mBEEF gives Cr3WNb4N4 (Amm2, #38) a density of states N(E) averaged over approximately EF ± 0.4 eV of 0.352 states/eV per atom.
r2SCAN+rVV10 gives Ti2ZrMoSe8 (C2/m) (+3% biaxial strain in the (100) plane) a density of states N(E) averaged over approximately EF ± 0.4 eV of 0.316 states/eV per atom, a DOS spin polarization near EF of 63.07 %, a largest local spin magnetic moment μ_spin of 1.716 Bohr magnetons, an elastic strain energy of 14.90 meV atom⁻¹ and a mean in-plane stress (negative in compression) of 3.290 GPa.
vdW-DF predicts that BaPt2Ga2 (I4/mmm) has a density of states N(E) averaged over approximately EF ± 0.4 eV of 0.522 states/eV per atom.